Computed values

HSE06 gives InAl2GaBAs5 (space group Cm) a conventional cell volume (Z = 2) of 435.4 Å³ and a volume per atom of 21.77 Å³.

MACE-MPA-0 (machine-learned potential) predicts that LiBaP (space group P63/mmc) has a cell volume (6 atoms) of 153.3 Å³ and a volume per atom of 25.55 Å³.

r²SCAN predicts that Cs2 O6 Te1 Ti1 (space group Fm-3m, #225) has a volume of the unit cell of 543.2 Å³ and a number of formula units Z of 4.

r²SCAN gives TiIrSi (space group Pnma) a volume of the unit cell of 173.5 Å³ and a number of formula units Z of 4.

GGA-PBEsol gives Au1 Bi1 O1 Se1 (space group Cmme, #67) a unit-cell volume (16 atoms) of 306.0 Å³.

GGA-PBE gives Ir7 Si6 Ta4 (space group Im-3m, #229) a volume of the unit cell (34 atoms) of 509.7 Å³ and a volume per atom of 14.99 Å³.

MACE-MPA-0 (machine-learned potential) gives TaReB (space group Fmmm) a volume of the unit cell (Z = 8) of 297.7 Å³.

GGA-PBEsol predicts that Ba8Mg (space group I4/mmm) has a unit-cell volume of 957.1 Å³, a number of formula units Z of 2 and a volume per atom of 53.17 Å³.

r²SCAN predicts that FeNi15Ga2Sb2 (space group R-3m) has a unit cell volume (hexagonal axes) of 697.8 Å³ and a number of atoms in the cell of 60.

GGA-PBEsol predicts that B2 CuSc (space group Pm-3m) has a conventional cell volume (Z = 1) of 32.85 Å³ and a volume per atom of 16.42 Å³.

GGA-PBEsol predicts that C1 Mo2 N3 Ta2 (space group C2/m, #12) has a unit cell volume of 163.5 Å³, a number of atoms in the cell of 16 and a volume per atom of 10.22 Å³.

SevenNet-0 (machine-learned potential) gives Cu2 Mo1 Ti3 (space group P4/mmm, #123) a unit cell volume of 90.07 Å³ and a number of atoms in the cell of 6.

r²SCAN gives O2 Se1 Y2 (space group P-3m1, #164) a volume of the unit cell (Z = 1) of 86.56 Å³.

GGA-PBE gives As2 Ge1 S4 (space group Pnma, #62) a volume of the conventional unit cell of 646.9 Å³ and a number of atoms in the cell of 28.

HSE06 gives Ge4 Hf2 Ta4 Ti1 V1 (space group Amm2, #38) a unit-cell volume of 418.5 Å³, a number of formula units Z of 2 and a volume per atom of 17.44 Å³.

GGA-PBEsol gives TiTaSi4 (space group F222) a volume of the unit cell (24 atoms) of 337.1 Å³.

r²SCAN gives CaCu2Au4 (space group I4/mmm) a conventional cell volume of 246.7 Å³ and a number of formula units Z of 2.

revTPSS gives CuSe (space group F-43m) a cell volume of 160.5 Å³ and a number of atoms in the cell of 8.

OFR2 predicts that C1 Fe3 Mn1 (space group Pm-3m, #221) has a conventional cell volume of 51.05 Å³, a number of atoms in the cell of 5 and a volume per atom of 10.21 Å³.

MACE-MPA-0 (machine-learned potential) gives Ga1 N1 (space group R-3m, #166) a cell volume V (hexagonal axes, 12 atoms) of 150.5 Å³.

HSE06 gives Te4 Ti3 (space group P6_3/m, #176) a cell volume (14 atoms) of 362.8 Å³ and a volume per atom of 25.91 Å³.

r²SCAN predicts that Ga1 P1 Pt2 (space group Pmn2_1, #31) has a cell volume V of 125.3 Å³, a number of formula units Z of 2 and a volume per atom of 15.66 Å³.

GGA-PBE predicts that rutile WO2 has a cell volume V (Z = 2) of 67.87 Å³.

r²SCAN+D3(BJ) gives I1 La1 O1 (space group P4/nmm, #129) a unit cell volume (Z = 2) of 157.8 Å³.

optB88-vdW predicts that Pb2 S1 Se1 (space group R-3m, #166) has a unit cell volume (hexagonal axes) of 344.0 Å³ and a number of formula units Z of 3.

r²SCAN+rVV10 predicts that BiCu2AlSe4 (space group I-42m) has a unit cell volume (16 atoms) of 386.1 Å³.

HSEsol predicts that Al1 As3 Cd1 Si1 (space group Cc, #9) has a cell volume V (24 atoms) of 554.6 Å³.

r²SCAN+rVV10 predicts that Heusler Fe2VGa has a unit cell volume of 192.3 Å³, a number of atoms in the cell of 16 and a volume per atom of 12.02 Å³.

PET-OMAD-S (machine-learned potential) predicts that Al3 As2 In1 P2 (space group Fmm2, #42) has a volume of the conventional unit cell of 728.4 Å³ and a number of formula units Z of 4.

GGA-PBEsol gives MnPd2Ni6 (space group C2/m) a unit-cell volume (18 atoms) of 209.7 Å³.

r²SCAN gives Mg12 Pb7 Sr2 (space group P-3, #147) a cell volume V of 557.8 Å³ and a number of atoms in the cell of 21.

GGA-PBE gives Ag2 In1 Sb1 (space group Pmma, #51) a unit cell volume (8 atoms) of 192.1 Å³.